Computed values

[r2SCAN+rVV10] amorphous Ta18.2Hf12.1O69.7 (remark: a learned potential made the glass): vibrational entropy S_vib at room temperature = 2.44 k_B per atom, zero-point vibrational energy = 70.4 meV/atom
[r2SCAN+rVV10] Cs2(N3)Br [P4/mbm]: isochoric molar heat capacity at 50 K = 70.8 J/(mol K), isochoric molar heat capacity at 100 K = 99.6 J/(mol K), isochoric molar heat capacity at 200 K = 114.6 J/(mol K), isochoric molar heat capacity at 298 K = 122.4 J/(mol K), isochoric molar heat capacity at 600 K = 134.4 J/(mol K), isochoric molar heat capacity at 1000 K = 141.6 J/(mol K)
[r2SCAN+rVV10] amorphous BN (atomic ratio B:N = 74:26, mass density 3.061 g cm⁻³) (remark: a learned potential made the glass; the glass is under strong stress): vibrational entropy S_vib at room temperature = 0.654 k_B per atom, zero-point vibrational energy = 141 meV/atom
[r2SCAN] TbAg2In [Fm-3m]: ΔE_hull = 0.0 meV/atom, DOS at E_F = 0.33 per eV per atom, bare electronic specific heat coefficient γ = 3.08 mJ/(mol K²), density = 9.68 g/cm^3
[r2SCAN] Ca3RhIn3Sn2 [P-62m]: ΔE_hull = 30 meV/atom, E_coh = 3.46 eV per atom, DOS at E_F = 0.63 per eV per atom, bare electronic specific heat coefficient γ = 13.32 mJ/(mol K²), density = 5.92 g/cm^3, ΔH_f (incl. SOC) = -0.637 eV per atom
[r2SCAN+rVV10] amorphous GeTe9 (remark: a learned potential made the glass): vibrational entropy S_vib at room temperature = 6.11 k_B per atom, zero-point vibrational energy = 17.3 meV/atom
[r2SCAN] Ba2(CO3)F2 [Pbcn]: phonon entropy at 50 K = 21.6 J/(mol K), phonon entropy at 100 K = 69.6 J/(mol K), phonon entropy at 200 K = 150.4 J/(mol K), phonon entropy at 298 K = 208.0 J/(mol K), phonon entropy at 600 K = 324.0 J/(mol K), phonon entropy at 1000 K = 418.4 J/(mol K)
[PBEsol+DMFT] Sr2Pd3Sb4 [P-4m2]: Sommerfeld parameter γ = 8.973 mJ/(mol K²)
[r2SCAN] Sr2MnPt3Si4 [P-4m2]: ΔE_hull = 36 meV/atom, E_coh = 5.11 eV per atom, DOS at E_F = 0.39 per eV per atom, bare electronic specific heat coefficient γ = 9.1 mJ/(mol K²), density = 8.35 g/cm^3, ΔH_f (incl. SOC) = -0.853 eV per atom
[PBEsol+DMFT] Co2InGe [Fm-3m]: Sommerfeld parameter γ = 34.420 mJ/(mol K²)
[r2SCAN] V5Mo2Al [I4/mmm]: ΔE_hull = 40 meV/atom, E_coh = 4.94 eV per atom, DOS at E_F = 0.67 per eV per atom, bare electronic specific heat coefficient γ = 12.72 mJ/(mol K²), density = 7.03 g/cm^3
[r2SCAN] thallium pentaphosphide (TlP5) [Pmc2_1]: isochoric molar heat capacity at 50 K = 41.4 J/(mol K), isochoric molar heat capacity at 100 K = 70.8 J/(mol K), isochoric molar heat capacity at 200 K = 111.0 J/(mol K), isochoric molar heat capacity at 298 K = 129.0 J/(mol K), isochoric molar heat capacity at 600 K = 144.0 J/(mol K), isochoric molar heat capacity at 1000 K = 147.6 J/(mol K)
[r2SCAN] rock-salt NbC [Fm-3m]: isochoric molar heat capacity at 50 K = 4.6 J/(mol K), isochoric molar heat capacity at 100 K = 15.4 J/(mol K), isochoric molar heat capacity at 200 K = 28.8 J/(mol K), isochoric molar heat capacity at 298 K = 37.0 J/(mol K), isochoric molar heat capacity at 600 K = 46.0 J/(mol K), isochoric molar heat capacity at 1000 K = 48.4 J/(mol K) [experimental value: heat capacity = 36.8 J/(mol K) (298 K)]
[r2SCAN] Hf4Ti2In3N3 [C2/c]: ΔE_hull = 13 meV/atom, E_coh = 5.85 eV per atom, DOS at E_F = 0.42 per eV per atom, bare electronic specific heat coefficient γ = 11.8 mJ/(mol K²), density = 10.37 g/cm^3, ΔH_f (incl. SOC) = -1.150 eV per atom
[r2SCAN] La6SbO12 [R-3]: phonon entropy at 50 K = 38 J/(mol K), phonon entropy at 100 K = 135 J/(mol K), phonon entropy at 200 K = 327 J/(mol K), phonon entropy at 298 K = 479 J/(mol K), phonon entropy at 600 K = 781 J/(mol K), phonon entropy at 1000 K = 1018 J/(mol K)
[r2SCAN] Ta3Mo4Cr [P4/mmm]: ΔE_hull = 100 meV/atom, E_coh = 6.31 eV per atom, DOS at E_F = 0.48 per eV per atom, bare electronic specific heat coefficient γ = 9.12 mJ/(mol K²), density = 12.77 g/cm^3, ΔH_f (incl. SOC) = -0.081 eV per atom
[r2SCAN, quasi-harmonic to first order, at constant pressure, with the electrons' part, if any] BNT (NaBiTi2O6) [R3]: heat capacity at constant pressure at room temperature (r2SCAN) = 200 J/(mol K)
[r2SCAN+U] CaFeF4 [C2/c]: isochoric molar heat capacity at 50 K = 21.6 J/(mol K), isochoric molar heat capacity at 100 K = 63.6 J/(mol K), isochoric molar heat capacity at 200 K = 112.2 J/(mol K), isochoric molar heat capacity at 298 K = 130.2 J/(mol K), isochoric molar heat capacity at 600 K = 144.6 J/(mol K), isochoric molar heat capacity at 1000 K = 147.6 J/(mol K)
[PBEsol+DMFT] Zr2Ni2Sn [Cmmm]: Sommerfeld parameter γ = 7.480 mJ/(mol K²)
[r2SCAN] Ca3(BO3)P [P6_3/mmc]: isochoric molar heat capacity at 50 K = 23.2 J/(mol K), isochoric molar heat capacity at 100 K = 76.0 J/(mol K), isochoric molar heat capacity at 200 K = 128.0 J/(mol K), isochoric molar heat capacity at 298 K = 151.2 J/(mol K), isochoric molar heat capacity at 600 K = 179.2 J/(mol K), isochoric molar heat capacity at 1000 K = 191.2 J/(mol K)
[r2SCAN+rVV10] BaCuSnAs2 [C2/m]: ΔE_hull = 75 meV/atom, E_coh = 3.76 eV per atom, DOS at E_F = 0.43 per eV per atom, bare electronic specific heat coefficient γ = 5.10 mJ/(mol K²), density = 6.24 g/cm^3, ΔH_f (incl. SOC) = -0.572 eV per atom
[r2SCAN] Zn4SeS3 [P-43m]: phonon entropy at 50 K = 26.4 J/(mol K), phonon entropy at 100 K = 80.8 J/(mol K), phonon entropy at 200 K = 177.6 J/(mol K), phonon entropy at 298 K = 247.2 J/(mol K), phonon entropy at 600 K = 380.0 J/(mol K), phonon entropy at 1000 K = 480.8 J/(mol K)
[r2SCAN] Y2VO4(AsO4) [I-4m2]: isochoric molar heat capacity at 50 K = 30 J/(mol K), isochoric molar heat capacity at 100 K = 96 J/(mol K), isochoric molar heat capacity at 200 K = 178 J/(mol K), isochoric molar heat capacity at 298 K = 220 J/(mol K), isochoric molar heat capacity at 600 K = 271 J/(mol K), isochoric molar heat capacity at 1000 K = 288 J/(mol K)
[r2SCAN] La4AgZn [P4/mmm]: ΔE_hull = 2 meV/atom, E_coh = 3.55 eV per atom, DOS at E_F = 0.86 per eV per atom, bare electronic specific heat coefficient γ = 12.12 mJ/(mol K²), density = 6.52 g/cm^3
[r2SCAN] Pr2Ni12As7 [P-6]: ΔE_hull = 14 meV/atom, DOS at E_F = 0.46 per eV per atom, bare electronic specific heat coefficient γ = 22.9 mJ/(mol K²), density = 8.53 g/cm^3
[r2SCAN+rVV10] La5Ga2Te2 [Cmce]: ΔE_hull = 19 meV/atom, E_coh = 4.72 eV per atom, DOS at E_F = 0.56 per eV per atom, bare electronic specific heat coefficient γ = 11.97 mJ/(mol K²), density = 6.44 g/cm^3, ΔH_f (incl. SOC) = -1.139 eV per atom
[PET-MAD, harmonic, on a structure that the potential relaxed and DFT didn't] MgAlPO [Pnma]: ω_upper/ω_lower of the lowest phonon gap (MLIP, 1 if none) = 1.02, zero-point vibrational energy (ZPVE) from a machine-learning interatomic potential = 61.4 meV/atom, vibrational entropy at 298 K by a learned potential = 80.4 J/(mol K)
[r2SCAN] V14MoRh [P4/mmm]: ΔE_hull = 10 meV/atom, E_coh = 4.90 eV per atom, DOS at E_F = 1.29 per eV per atom, bare electronic specific heat coefficient γ = 48.5 mJ/(mol K²), density = 7.08 g/cm^3
[PBEsol+DMFT] tetragonal VIr: Sommerfeld parameter γ = 6.620 mJ/(mol K²)
[r2SCAN] K3HgPb4 [Pmmn]: ΔE_hull = 22 meV/atom, E_coh = 2.07 eV per atom, DOS at E_F = 0.31 per eV per atom, bare electronic specific heat coefficient γ = 5.84 mJ/(mol K²), density = 6.09 g/cm^3, ΔH_f (incl. SOC) = -0.321 eV per atom
[r2SCAN] Ti4Mo3Pt [Pmmm]: ΔE_hull = 67 meV/atom, E_coh = 5.52 eV per atom, DOS at E_F = 1.02 per eV per atom, bare electronic specific heat coefficient γ = 19.20 mJ/(mol K²), density = 8.98 g/cm^3, ΔH_f (incl. SOC) = -0.354 eV per atom
[r2SCAN] Sr3Al2P4 [C2/c]: isochoric molar heat capacity at 50 K = 53.1 J/(mol K), isochoric molar heat capacity at 100 K = 118.8 J/(mol K), isochoric molar heat capacity at 200 K = 180.9 J/(mol K), isochoric molar heat capacity at 298 K = 202.5 J/(mol K), isochoric molar heat capacity at 600 K = 218.7 J/(mol K), isochoric molar heat capacity at 1000 K = 222.3 J/(mol K)